1. TiIr3Ga2 (Cmmm): r²SCAN size of the spin moment per iridium atom with spin-orbit interaction included 0.17 Bohr magnetons, net μ_spin (SOC) 0.59 μB per formula unit